| formula | space group | case | theory | remark | result |
|---|---|---|---|---|---|
| Mg5CdO6 | C2/m | Co dopant on a Mg site (Co_Mg), 2a site at (0, 0, 0) | r2SCAN with HSE06 band edges | - | trap level E_t − E_v (+2/+1) 0.65 eV; trap depth E_c − E_t (+2/+1) 3.90 eV; trap level E_t − E_v (+1/0) 1.85 eV; trap depth E_c − E_t (+1/0) 2.70 eV; trap level E_t − E_v (0/-1) 4.22 eV |
| InAl3As4 | P-43m | As-on-In antisite defect (As_In) | r2SCAN with HSE06 band edges | - | zero-phonon energy for electron capture at a centre of charge +1 1.13 eV; Franck–Condon shift for electron capture at charge +1 0.17 eV; mean phonon energy ħω for electron capture at q = +1 30 meV; lower bound on the electron–phonon coupling strength (Huang–Rhys S) for electron capture at defect charge +1 5.7; classical energy barrier to non-radiative electron capture by the defect in charge state +1 1.34 eV; PL peak position for radiative electron capture by the +1 charge state 0.96 eV |
| Mg2RhZn3 | R-3m | - | r²SCAN | - | Fermi-level density of states 0.38 per eV per atom |
| Ca2MgRh2 | Immm | - | SevenNet-0 (machine-learned potential) | doubtful: it relaxed to a cell whose proportions differ from the given one's by over 8% | bulk modulus B_0 79 GPa |
| La2Pd3NiGa2 | P3m1 | neutral Ni-on-Ga antisite defect (Ni_Ga) (next to 3 Ni and 3 Pd), supercell size: 32 atoms | r²SCAN | - | electronic density of states near the Fermi level (within about 0.4 eV) 0.557 states/eV per atom |
| Ca(HF)(AsF6)2 | P2_1/c | - | r2SCAN shifted to the HSE06 gap | - | n(589 nm) at 41° from c 1.39; b-axis refractive index at 589 nm 1.39; RI at 589 nm (vibration direction 28° from a) 1.40 |
| NiRh4Zn5 | P4/mmm | - | r²SCAN | metallic, and in good metals electrons carry most of the heat | Wiedemann–Franz estimate of κ_e at T = 300 K 130 W/(m·K); B/G 2.33; longitudinal elastic wave velocity (v_l) 5.42 km/s; shear-wave speed c_s 2.83 km/s; average elastic wave velocity v_m 3.17 km/s; Debye temp. 401 K; minimum lattice thermal conductivity κ_min 1.1 W/(m·K) |
| Ti3Ge | Pm-3m | - | r²SCAN | - | logarithmic average phonon frequency ω_log in r2SCAN 13.2 meV; intrinsic London penetration depth calculated with r²SCAN 73 nm; clean-limit coherence length (r2SCAN) 89 nm; relative spread of the superconducting gap Δ_k across the Fermi surface in r2SCAN 95 %; twice the first moment of the Eliashberg function α²F(ω) in r2SCAN 209 meV² |